DFT results

crystal, symmetry, method, remark, theoretical reach of empty surface states into the gap [eV], theoretical reach of filled surface states into the gap [eV], theoretical part of the gap that surface states fill [eV]
alpha-O6SrTa2, -, a search for surface states (r2SCAN), -, 0.00, 0.50, 0.50
Th2AsON, P3m1, a search for surface states (r2SCAN), a learned potential puts a cut that couldn't be used 0.34 J/m² lower, 0.00, 0.15, 0.15